Ca2MgSnN in P4/mmm / r2SCAN / computed band gap 0.00 eV